Calculated properties

cubic tin dioxide (Fd-3m) by DFT-LDA -> conventional cell volume 710.5 Å³, number of atoms in the cell 48
rhombohedral CdPb₃Se₃Te (R3m) by HSE06 hybrid DFT -> conventional cell volume (hexagonal axes) 787.9 Å³, number of atoms in the cell 24
monoclinic Cd₃Zn₃S₄Se₂ (C2) by r2SCAN meta-GGA -> conventional cell volume 560.8 Å³, number of formula units Z 2
fluorite-type PtGa2 (Fm-3m) by DFT (PBEsol) -> conventional cell volume (12 atoms) 207.5 Å³, volume per atom 17.29 Å³
monoclinic Zr₂Te₃SeCl₄ (Cm) by BEEF-vdW -> conventional cell volume (Z = 2) 608.8 Å³
NbW2Si6 (C222) by r2SCAN meta-GGA -> conventional cell volume (18 atoms) 246.5 Å³, volume per atom 13.70 Å³
hexagonal Mg₇Ga₄ (P-6m2) by r2SCAN meta-GGA -> conventional cell volume (11 atoms) 219.9 Å³
rhombohedral V₂Se₃ (R-3c) by r2SCAN meta-GGA (remark: not the ground state; doubtful) -> conventional cell volume (hexagonal axes) 554.5 Å³, number of formula units Z 6
trigonal SrB₂F₈ (P-3m1) by r²SCAN+rVV10 -> conventional cell volume 135.6 Å³, number of atoms in the cell 11
InGaO3 (R-3) by DFT (PBE) -> conventional cell volume (hexagonal axes, Z = 6) 346.2 Å³
Mg3Cd3Zn4Sn2 (I4/mmm) by HISS -> conventional cell volume 484.5 Å³, number of formula units Z 2
monoclinic CdHgZn₂TeSe₃ (Pm) by GAM -> conventional cell volume 241.2 Å³, number of formula units Z 1
tetragonal ZnCdO₂ (P-4m2) by DFT (PBE) -> conventional cell volume 57.71 Å³, number of formula units Z 1
orthorhombic nickel selenite (Pnma) by MACE-MPA-0 (machine-learned potential) (remark: not the ground state) -> conventional cell volume (Z = 4) 230.9 Å³, volume per atom 11.55 Å³
orthorhombic Hf₄Tl₂Sn (Cmmm) by DFT (PBEsol) -> conventional cell volume (Z = 2) 301.8 Å³, volume per atom 21.56 Å³
TaTi3C4 (Pm-3m) by r2SCAN meta-GGA -> conventional cell volume (Z = 1) 83.49 Å³, volume per atom 10.44 Å³
monoclinic Zn₆Te₅Se (Cm) by HISS -> conventional cell volume (Z = 2) 659.8 Å³, volume per atom 27.49 Å³
orthorhombic Sc₃ZnC (Imma) by r2SCAN meta-GGA -> conventional cell volume (Z = 4) 357.8 Å³
tetragonal EuGdN₂ (P4/nmm) by r2SCAN meta-GGA -> conventional cell volume (Z = 2) 125.4 Å³
tetragonal WPt₄ (I4/m) by DFT (PBEsol) -> conventional cell volume 150.0 Å³, number of formula units Z 2
trigonal NaTi₂N₃ (P-3m1) by DFT (PBEsol) -> conventional cell volume (6 atoms) 62.70 Å³
monoclinic Cs₂PtTe₃ (P2₁/m) by r²SCAN+rVV10 -> conventional cell volume 481.0 Å³, number of formula units Z 2
monoclinic Ag₅BiSeS₃ (P2₁) by r²SCAN+rVV10 -> conventional cell volume (80 atoms) 1632 Å³
Mg2TiNiH6 (P4/mmm) by r²SCAN+rVV10 -> conventional cell volume 79.90 Å³, number of formula units Z 1
orthorhombic TiPtSi₂ (Pmn2₁) by PET-MAD-S 1.6 (machine-learned potential) -> conventional cell volume (8 atoms) 114.6 Å³
monoclinic Cd₅Zn₃Te₈ (Cm) by DFT (PBE) -> conventional cell volume (32 atoms) 1075 Å³, volume per atom 33.59 Å³
Co3InAl2 (P4/mmm) by r²SCAN-L -> conventional cell volume (6 atoms) 75.21 Å³, volume per atom 12.54 Å³
zinc-blende ZnSe (F-43m) by r²SCAN, at 300 K with vibrations -> conventional cell volume (8 atoms) 183.4 Å³
orthorhombic Au₄Sn₂BiSb (F222) by PET-MAD-S 1.6 (machine-learned potential) (remark: doubtful: it relaxed to a cell whose proportions differ from the given one's by over 8%) -> conventional cell volume (32 atoms) 760.1 Å³
tetragonal Ti₂NbOs₂Au₂ (I4/mmm) by r2SCAN meta-GGA -> conventional cell volume 222.2 Å³, number of atoms in the cell 14
rhombohedral LaY₃Hf₄O₁₄ (R-3m) by SevenNet-0 (machine-learned potential) -> conventional cell volume (hexagonal axes, Z = 3) 892.8 Å³
tetragonal Ti₂Pd₉Au (P4/mmm) by r2SCAN meta-GGA -> conventional cell volume 180.6 Å³, number of atoms in the cell 12, volume per atom 15.05 Å³